1. orthorhombic Pb3ZnSe4 in Amm2: WC volume of the conventional unit cell 427.1 Å³, number of formula units Z 2, volume per atom 26.69 Å³
2. ZrNbTi2Si4 in Pm: AM05 volume of the conventional unit cell (8 atoms) 122.6 Å³, volume per atom 15.33 Å³
3. SbAgF4 in R-3m: optB88-vdW volume of the conventional unit cell (hexagonal axes) 280.0 Å³, number of atoms in the cell 18
4. NaNbO3 in Cmcm: PBE volume of the conventional unit cell (20 atoms) 243.4 Å³
5. Ag4I3Br in I4/mmm: r2SCAN+rVV10 volume of the conventional unit cell 429.8 Å³, number of formula units Z 2, volume per atom 26.86 Å³
6. rhombohedral ZnGe(BO3)2 in R-3: r²SCAN volume of the conventional unit cell (hexagonal axes) 262.2 Å³, number of formula units Z 3, volume per atom 8.740 Å³
7. orthorhombic LiMoCo2B8 in Amm2: r²SCAN volume of the conventional unit cell 191.8 Å³, number of formula units Z 2
8. cubic HfTi3N4 in Pm-3m: PBE volume of the conventional unit cell 81.75 Å³, number of atoms in the cell 8